First-principles data

Compound  Symmetry  Theory  Total magnetic moment per atom [μB/atom]
ZrMnSi  P-62m  r²SCAN  0.89